Computed values

| crystal | method | remark | result |
|---|---|---|---|
| HgCdTe2(100) [P-4m2] [zincblende (110)]/SiGe(110) [F-43m] heterojunction | r2SCAN+rVV10 with HSE06 band edges | - | VBM of HgCdTe2 relative to SiGe -0.64 eV; CBM of HgCdTe2 relative to SiGe -1.21 eV |
| GaN(10-10) [P63mc]/K3Bi(0001) [P63/mmc] heterojunction | r2SCAN+rVV10 with HSE06 band edges | - | VBM of GaN relative to K3Bi -1.16 eV; CBM of GaN relative to K3Bi 1.87 eV |
| SiC(110) [F-43m]/Sr2GeSe4(100) [Ama2] heterojunction | r2SCAN+rVV10 with HSE06 band edges | - | VBM of SiC relative to Sr2GeSe4 0.169 eV; CBM of SiC relative to Sr2GeSe4 -0.240 eV |
| ZnTe(110) [F-43m]/ZnSnSb2(110) [I-42d] heterojunction | r2SCAN+rVV10 with dielectric-dependent hybrid r2SCAN band edges | not checked against measurements | VBM of ZnTe relative to ZnSnSb2 -0.87 eV; CBM of ZnTe relative to ZnSnSb2 1.11 eV |
| K3OI(100) [Pm-3m]/La2Si2O7(011) [P21/c] heterojunction | r2SCAN+rVV10 with HSE06 band edges | - | VBM of K3OI relative to La2Si2O7 1.84 eV; CBM of K3OI relative to La2Si2O7 -2.75 eV |
| ZnTe(111)B [F-43m]/Mg4Nb2O9(0001) [P-3c1] heterojunction | r2SCAN+rVV10 with HSE06 band edges | - | VBM of ZnTe relative to Mg4Nb2O9 2.70 eV; CBM of ZnTe relative to Mg4Nb2O9 -0.51 eV |
| Ca3SnO(100) [Pm-3m]/ZnWO4(010) [P2/c] heterojunction | r2SCAN+rVV10 with HSE06 band edges | - | VBM of Ca3SnO relative to ZnWO4 4.64 eV; CBM of Ca3SnO relative to ZnWO4 0.535 eV |
| MgBr2(0001) [P-3m1]/BaPdS2(110) [Cmcm] heterojunction, coincidence cell 2 | r2SCAN+rVV10 with HSE06 band edges | - | VBM of MgBr2 relative to BaPdS2 -3.80 eV; CBM of MgBr2 relative to BaPdS2 0.455 eV |
| Pmn21 Cu2ZnSiS4(010) on I41/amd ThSiO4(100) | r2SCAN+rVV10 with HSE06 band edges | - | VBM of Cu2ZnSiS4 relative to ThSiO4 2.87 eV; CBM of Cu2ZnSiS4 relative to ThSiO4 -1.24 eV |
| SrHBr(001) [P4/nmm]/K2Pt(110) [Fm-3m] heterojunction, coincidence cell 2 | r2SCAN+rVV10 with HSE06 band edges | - | VBM of SrHBr relative to K2Pt -2.62 eV; CBM of SrHBr relative to K2Pt 0.331 eV |
| BeF2(10-10) [P3121]/AlF3(01-12) [R-3c] heterojunction | r2SCAN+rVV10 with HSE06 band edges | - | VBM of BeF2 relative to AlF3 0.0804 eV; CBM of BeF2 relative to AlF3 0.400 eV |
| GdAlO3(100) [Pnma]/GeTe(110) [Fm-3m] heterojunction | r2SCAN+rVV10 with HSE06 band edges | 4f levels left out | VBM of GdAlO3 relative to GeTe -4.12 eV; CBM of GdAlO3 relative to GeTe 2.43 eV |
| F-43m ZnTe(110) on P-4m2 AlInAs2(112) [zincblende (110)], fit 2 | hybrid DFT (HSE06) | not checked against measurements | VBM of ZnTe relative to AlInAs2 0.04 eV; CBM of ZnTe relative to AlInAs2 0.67 eV |
| CdSnAs2(100) [I-42d]/AlSb(100) [F-43m] heterojunction, coincidence cell 2 | hybrid DFT (HSE06) | not checked against measurements | VBM of CdSnAs2 relative to AlSb -0.10 eV; CBM of CdSnAs2 relative to AlSb -1.46 eV |
| P63mc CdSe(0001)A on R-3m Ca2AsI(0001) | r2SCAN+rVV10 with HSE06 band edges | - | VBM of CdSe relative to Ca2AsI -1.52 eV; CBM of CdSe relative to Ca2AsI -2.17 eV |
| Nd2O2Te(101) [I4/mmm]/Ge(111) [Fd-3m] heterojunction | r2SCAN+rVV10 with HSE06 band edges | 4f levels left out | VBM of Nd2O2Te relative to Ge 0.00264 eV; CBM of Nd2O2Te relative to Ge 1.50 eV |